compound; space group; system; theory; splitting between majority- and minority-spin CBMs (r²SCAN+U+G0W0) [eV]; exchange splitting of the valence band maximum from G₀W₀ on top of r²SCAN+U [eV]
CuPdO2; P2/m, #10; start: r²SCAN+U; G0W0@r2SCAN+U; 0.00; 0.00